Computed values

r²SCAN predicts that the HfTi3C4 (100) surface (#221) has a surface energy σ of 1.75 J/m².
r2SCAN+rVV10 gives the Hg3SeS2 (22-1) surface (#9) a surface energy σ of 0.37 J/m².